DFT results

zinc-blende GaP in F-43m, S on P's site next to Te on P's site / hybrid DFT (HSE06) (remark: shallow levels aren't counted) / highest stable charge 2 e
Rh<sub>3</sub>MoMg<sub>2</sub> in P4/mmm / DFT (r2SCAN) / interband ε2 (0.5 eV) 42 / interband ε2 (0.75 eV) 29 / interband ε2 (1 eV) 36 / interband ε2 (1.25 eV) 41 / interband ε2 (1.5 eV) 32 / interband ε2 (2 eV) 24
ZrRh4Al5 in P4/mmm / DFT (r2SCAN) / plasma frequency 3.73 eV / rms Fermi velocity 5.27 ×10⁵ m/s / resistivity times mean free path 20.7 ×10⁻¹⁶ Ω m² / lowest plasma frequency 3.40 eV / highest plasma frequency 3.88 eV / resistivity times mean free path along best axis 18.0 ×10⁻¹⁶ Ω m²
AlAu<sub>4</sub>Y<sub>5</sub> in P4/mmm / DFT (r2SCAN) / plasma frequency 4.19 eV / rms Fermi velocity 5.41 ×10⁵ m/s / resistivity times mean free path 16.1 ×10⁻¹⁶ Ω m² / lowest plasma frequency 3.33 eV / highest plasma frequency 4.56 eV / resistivity times mean free path along best axis 14.2 ×10⁻¹⁶ Ω m²
HfAg<sub>2</sub>Cl<sub>6</sub> in R-3 / rev-vdW-DF2 / energy of formation -1.4 eV/atom
Ge<sub>2</sub>SiSe<sub>4</sub> in P2<sub>1</sub>/c / r2SCAN+rVV10 / electrons per atom (filled shells, Ge 4s) 1.9 / band centre from the valence band top (filled shells, Ge 4s) -6.60 eV / electrons per atom (filled shells, Ge 4p) 1.9 / electrons per atom (filled shells, Si 3p) 2.3 / electrons per atom (filled shells, Se 4p) 4.4 / band centre from the valence band top (filled shells, Se 4p) -2.83 eV
Cs2HfMo3O12 in C2/c / DFT (r2SCAN) / energy above hull 0.0 meV/atom / cohesive energy 5.75 eV/atom / density 4.34 g/cm³ / formation energy with spin-orbit coupling -2.491 eV/atom
AlY<sub>3</sub>N<sub>2</sub> in P6<sub>3</sub>/mmc / r2SCAN, from the Fermi surface / mean plasma frequency 3.65 eV
Hg<sub>3</sub>TeS<sub>2</sub> in Cc / r2SCAN+rVV10 / states at the Fermi level 0.005 per eV per atom
ZrIr2 on CdTe(001) / r2SCAN with HSE06 band edges (remark: this method failed its lab check) / electron barrier 0.81 eV / hole barrier 0.43 eV
NiMoP<sub>8</sub> in P-31c, holes / r2SCAN with spin–orbit coupling (remark: The undoped crystal's own electrons and holes change the coefficient by 10 μV/K or more up to 10²¹ per cm³ at 300 K, up to 10²¹ at 600 K and up to 10²¹ at 900 K, and the second set's often at heavier doping and lower temperature too. Those values hang on the overlap, and on giving electrons and holes the same relaxation time. r2SCAN can close a real gap. HSE06 gives these bands no gap) / highest power factor over relaxation time (300 K) 7.3 ×10¹⁰ W/(m K² s) / highest power factor over relaxation time (600 K) 21 ×10¹⁰ W/(m K² s) / highest power factor over relaxation time (900 K) 22 ×10¹⁰ W/(m K² s)
AlAu<sub>4</sub>Mg<sub>2</sub>Ba in R-3m / DFT (r2SCAN) / wavelength (dip in reflectance) 570 nm / reflectance (dip in reflectance) 63 %
PtPdBaSb<sub>2</sub> in I4/mmm / r2SCAN+rVV10 / computed band gap with spin-orbit coupling 0.00 eV
LaAcAs2 in R-3m / r2SCAN with spin–orbit coupling / r2SCAN gap with the coupling 0.06 eV
IrRu<sub>3</sub>Pt<sub>6</sub>Li<sub>2</sub>O<sub>12</sub> in P312 / DFT (r2SCAN) / volume 11 Å³/atom
CaBaSi<sub>4</sub> in P6/mmm / HSEsol / density of states within about 0.4 eV of the Fermi level 0.415 states/eV per atom
Sn<sub>2</sub>Hg<sub>3</sub>Ag<sub>4</sub>Se<sub>9</sub> in P1, holes / HSE06 with spin–orbit coupling / highest power factor over relaxation time (with a coefficient of at least 100 microvolt per K, 300 K) 5.2 ×10¹⁰ W/(m K² s)
Y8Pt3Te4S in R-3m / r2SCAN+rVV10 / unscreened plasma energy of free electrons 2.09 eV / least unscreened plasma energy over polarisations 1.79 eV / lowest plasmon 14.68 eV / sunlight absorbed by an opaque piece 60 % / daylight through a 10 nm film 59 % / width of hyperbolic range 0.00 eV
Al<sub>2</sub>K<sub>3</sub>As<sub>3</sub> in P2<sub>1</sub>/m / hybrid DFT (HSE06) / computed band gap 2.0 eV
HgAg<sub>2</sub>SiSeS<sub>3</sub> in Cm / DFT (r2SCAN) (remark: signs depend on the cell's orientation) / piezoelectric strain coefficient (d11) -7.7 pC/N / piezoelectric strain coefficient (d12) 8.7 pC/N / piezoelectric strain coefficient (d13) 3.9 pC/N / piezoelectric strain coefficient (d15) 21.5 pC/N / piezoelectric strain coefficient (d24) -21.8 pC/N / piezoelectric strain coefficient (d26) 9.1 pC/N
VSr<sub>2</sub>N<sub>3</sub> in C2/c, C atom occupying a N lattice site (C<sub>N</sub>), Wyck. 4e, frac. coords [0, 0.55, 0.25] / r2SCAN with HSE06 band edges (remark: further charges may be stable) / unpaired electrons (charge +1) 2 / unpaired electrons (charge 0) 1 / unpaired electrons (charge -1) 0.00
Bi<sub>8</sub>Nb<sub>16</sub>Ta<sub>28</sub>Cs in Cmmm / DFT (r2SCAN) / net moment 0.0 μB/atom
Fe2IrPt5 in Pbam / DFT (r2SCAN) / mean Bader basin volume (Fe) 9.4 Å³ / mean Bader basin volume (Ir) 15.9 Å³ / mean Bader basin volume (Pt) 16.3 Å³
low quartz (SiO<sub>2</sub>), S atom occupying an O lattice site paired with a Ga atom occupying a Si lattice site (SO–GaSi) / PBE0 / transition level above valence band (+2/+1) 1.75 eV / transition level above valence band (+1/0) 2.54 eV / transition level above valence band (0/-1) 3.25 eV